Computed values

With r2SCAN+rVV10, we obtain for KAm2Cl8 (space group P-1) a saturation magnetization of 0.40 T and a DOS spin polarization at EF of 100 %.
Calculations on Cu(HSeO₃)₂·2H₂O (space group P2₁/c, monoclinic) with r2SCAN+rVV10 yield a second-order elastic constant C46 of 2.8 GPa.
With r2SCAN, we obtain for SnIn₂CaO₆ (space group R3, rhombohedral) a spontaneous electric polarisation (Ps) of 87.9 μC/cm², an upper bound on the polarization switching barrier of 163 meV/atom, a potential-well depth of the polar phase (upper limit) of 59.8 meV/atom, an intrinsic coercive field Ec (upper bound) of 84.1 MV/cm and an energy difference ΔE (non-polar reference minus polar structure) of 59.8 meV/atom.
With HSE06+D3(BJ), we obtain for InSbSSe2 (space group P3m1) (+1% uniaxial strain along [11-20]) a calculated band gap of 0.83 eV.
With r2SCAN and r2SCAN+rVV10, we obtain for ordered In₀.₂₅Al₀.₇₅Sb (space group P-43m, cubic) a largest component of the Pockels tensor of 2.85 pm/V, a maximum n³r of 104 pm/V, a largest electro-optic n³r normalised to the permittivity along the field of 8.33 pm/V and a refraction index of 3.316.
Calculations on the (100) face of TaSr₂O₄ (space group I4/mmm, tetragonal) (4.0 Å film) with r2SCAN yield an electronic density of states near the Fermi level (within about 0.2 eV) of 0.444 states/eV per atom.
Calculations on RuGaO₄ (space group P2₁/c, monoclinic) with r2SCAN yield a √⟨u_a²⟩ of O at 298 K of 0.070 Å, a root mean square displacement (RMSD) of O along the crystallographic b axis at 298 K of 0.073 Å and an O c-axis RMS displacement at 298 K of 0.070 Å.
Calculations on TiKCsF₆ (space group P312, trigonal) with MS-PBEl (remark: doubtful) yield a harmonic mean of the directional hole effective masses of 5.985 mₑ.
With Boltzmann equation in PET-MAD, on a structure that the potential relaxed and DFT didn't, we obtain for TiCdCu₂S₄ (space group P-42m, tetragonal) (temperature: 300) a direction-averaged lattice thermal conductivity at 300 K from the phonon BTE with a machine-learning interatomic potential of 1.99 W/m·K, a lattice contribution to the thermal conductivity at 300 K, maximum over all directions (Boltzmann transport, machine-learnt potential) of 2.44 W/m·K, a MLIP-BTE phonon thermal conductivity at 300 K, minimised over all directions of 1.11 W/m·K, a κL anisotropy (max/min) at 300 K from the phonon BTE with an ML potential of 2.20, an isotropic average of κl at 300 K in the absence of isotopic disorder (MLFF-based Boltzmann transport calculation) of 2.01 W/m·K and a mean relative phonon linewidth at 300 K (BTE, machine-learning potential) of 3.02 %.
With r2SCAN, we obtain for Yb₂OS₂ (space group P2₁/c, monoclinic) a plasma frequency of 0.56 eV, a root mean square (RMS) electron velocity on the Fermi surface of 0.84 ×10⁵ m/s, a λ × ρ0 of 198 ×10⁻¹⁶ Ω m², a smallest intraband plasma frequency of 0.24 eV, a Drude plasma energy (maximum over directions) of 0.83 eV and a product of bulk resistivity and mean free path (ρ0λ) along the optimal axis of 131 ×10⁻¹⁶ Ω m².
Calculations on ZnMoTeO6 (space group P21212) with r2SCAN yield a Tr(ε∞)/3 of 4.60, an average total dielectric constant (electronic + ionic) of 15.8, an average polar phonon energy of 62 meV and a mean energy of the phonon modes ⟨Eph⟩ of 44 meV.
Calculations on WScSr₂O₆ (space group P2₁/c, monoclinic) with r2SCAN+U yield a magnitude of e²qQ/h at the Sc site of 14.6 MHz, a highest ν_NQR(Sc) of 3.08 MHz, an EFG Vzz (W) of 13.0 ×10²¹ V/m² and an asymmetry parameter of the electric field gradient at W of 0.29.
With r2SCAN, we obtain for a dilute Pt solute in tetragonal Fe2B (space group I4/mcm) (remark: it replaces Fe) a solution energy at the solubility limit of 0.71 eV, a volume difference relative to the pure host of 5.2 Å³ per solute atom and a magnetic moment of the solute atom of 0.2 μB.
Calculations on ordered PtSe₀.₇₅S₀.₂₅ (space group I-42m, tetragonal) with SG4 yield an enthalpy of formation of -0.25 eV/atom.
With HSE06+SOC, we obtain for Ag2SnTeS2 (space group Cmc21) an undoped Seebeck coefficient at 600 K of -602 μV K⁻¹ and an undoped Seebeck coefficient at 900 K of -397 μV K⁻¹.
Calculations on CoPS (space group Pbca) with HSE06+SOC yield an intrinsic conductivity per unit relaxation time (σ/τ) at T = 900 K of 0.00011 ×10¹⁸ per Ω m s.
With r2SCAN, we obtain for LiRbCN₂ (space group P2/c, monoclinic) a shortest C–N distance of 1.23 Å, a shortest Li–N distance of 2.10 Å and a shortest Rb–N distance of 2.97 Å.
With r2SCAN, we obtain for a random solid solution of Ba₃V₁.₅Nb₀.₅O₈ (space group R-3m, rhombohedral) a cell volume per atom of 16.3 Å^3/atom.
Calculations on the 121Sb Mössbauer parameters of Pd₄TiHf₂Sb₄ (space group Pm, monoclinic) with r2SCAN yield a ⟨δ⟩ relative to InSb of 1.75 mm/s.
Calculations on HfFe₂F₈ (space group I-42m, tetragonal) with r2SCAN+U and HSE06 yield an optical permittivity ε_opt of 2.48, an ionic dielectric constant ε_ion of 7.96, a refraction index of 1.57, a birefringence of 0.008, a reflectance in the transparent region below the gap of 0.050 and an αel of 10.2 Å³ per formula unit.
Calculations on Sc₅Y₅Si₆ (space group Amm2, orthorhombic) with r2SCAN yield a second-order elastic constant C11 of 155 GPa, a second-order elastic constant C12 of 26.8 GPa, a second-order elastic constant C13 of 28.0 GPa, a second-order elastic constant C22 of 191 GPa, a second-order elastic constant C23 of 51.4 GPa and a second-order elastic constant C33 of 194 GPa.
Calculations on the 99Ru Mössbauer parameters of RuMgGe (space group Pnma, orthorhombic) with r2SCAN yield an isomeric shift of ruthenium referred to Ru metal of -0.39 mm/s, a nuclear quadrupole coupling constant of ruthenium of -0.60 mm/s, an EFG Vzz (Ru) of -7.73 ×10²¹ V/m² and an asymmetry parameter of the electric field gradient at Ru of 0.25.
With r2SCAN, we obtain for KNbV2O8 (space group Pnma) a me* along b of 2.1 mₑ, an effective electron mass in the c direction of 2.7 mₑ and an electron effective mass along a of 7.2 mₑ.
With r2SCAN, we obtain for W₂SrO₇ (space group Cmc2₁, orthorhombic) a mass per unit volume of 6.90 g/cm3, an energy relative to competing phases of 84 meV/atom and a cohesive energy of 6.34 eV/atom.
With r2SCAN+rVV10, we obtain for a P6₃/mmc MoTe₂(0001)/Fm-3m MgO(100) junction an ideal work of separation of 0.415 J m-2, a minimum interfacial distance of 3.29 Å and an interface dipole (ID) of -0.0140 eV.
Calculations on GaInZr₄C₂ (space group P-6m2, hexagonal) with r2SCAN yield an EFG Vzz (In) of -26.8 ×10²¹ V/m², an asymmetry parameter of the electric field gradient at In of 0.00, a magnitude of e²qQ/h at the In site of 500 MHz, a highest ν_NQR(In) of 83.3 MHz, an EFG Vzz (Ga) of -17.6 ×10²¹ V/m² and an asymmetry parameter of the electric field gradient at Ga of 0.00.
With r2SCAN, we obtain for MgK₂Si₄O₁₀ (space group P-1, triclinic) an electron effective mass mn* (density of states) of 0.51 mₑ, an effective density of states for electrons at T = 300 K of 9.2e+18 per cm³, an energy separation to the next conduction band of 1.68 eV, a hole mass of 18 mₑ, a hole density-of-states effective mass of 13 mₑ and an effective valence band density of states (300 K) of 1.2e+21 per cm³.
Calculations on blue gold (In₂Au) with PBE+D3 yield a length of lattice vector a of 6.585 Å. Experimentally, In2Au (Fm-3m) has a = 6.515 Å (fluorite type).
With r2SCAN, we obtain for Co₄Mn₉Po₃ (space group Cmmm, orthorhombic) a calculated band gap of 0.00 eV.
Calculations on ordered Ge₀.₂₅Si₀.₇₅ (space group P-4m2, tetragonal) with r2SCAN with HSE06 band edges yield a p-type doping limit above the VBM of -1.46 eV and an n-type doping limit below the CBM of -1.19 eV.
With r2SCAN+SOC, we obtain for AgRhGeS4 (space group Imma) (remark: The undoped crystal's own electrons and holes change the coefficient by 10 μV/K or more up to 10¹⁹ per cm³ at 900 K, and the second set's often at heavier doping and lower temperature too. Those values hang on the gap, and on giving electrons and holes the same relaxation time. r2SCAN usually makes a gap too narrow. HSE06 gives these bands a gap of 1.52 eV) an intrinsic Seebeck coefficient at 600 K with DOS scattering of -685 μV K⁻¹ and an intrinsic Seebeck coefficient at 900 K with DOS scattering of -488 μV K⁻¹.
With r2SCAN, we obtain for GaZnAu₂Mg (space group P3m1, trigonal) an EFG Vzz (Mg) of 2.78 ×10²¹ V/m², an asymmetry parameter of the electric field gradient at Mg of 0.00, a magnitude of e²qQ/h at the Mg site of 13.4 MHz, a highest ν_NQR(Mg) of 4.02 MHz, an EFG Vzz (Zn) of -6.96 ×10²¹ V/m² and an asymmetry parameter of the electric field gradient at Zn of 0.00.